Calculations on CuAl3 (Cmmm) with PBEsol (remark: without LO-TO splitting) yield a highest optical phonon frequency at Γ of 400 cm-1. Calculations on ordered K0.5Li0.5BeF3 (I-42d) with r2SCAN+rVV10 (remark: without LO-TO splitting) yield a highest optical phonon frequency at Γ of 1010 cm-1. Calculations on Sr2HgMoO6 (C2/m) with r2SCAN (remark: without LO-TO splitting) yield a highest optical phonon frequency at Γ of 771 cm-1. With MACE-MPA-0 (machine-learned potential), we obtain for Ba3GeSe4 (Pm-3m) (remark: without LO-TO splitting) a highest optical phonon frequency at Γ of 131 cm-1.